Simulation summary

crystal; symmetry; functional; result
GeTa2; Pnma, #62; r2SCAN; cell volume (12 atoms) 202.3 Å³
Ag2Cs2S4Ti; P4_2/mcm, #132; revPBE+D3; unit cell volume (18 atoms) 486.7 Å³
GaAlNAs; Pmm2; LDA; unit cell volume (Z = 1) 62.73 Å³
AgRb2Se4V; Fddd, #70; r2SCAN; "unit cell volume (Z = 8) 2013 Å³; volume per atom 31.46 Å³"